When Na (Im-3m) is calculated with MS2, the polycrystalline Poisson's ratio ν is 0.320. Experiment gives Na (Im-3m) a Poisson's ratio of 0.315 (bcc, 90 K).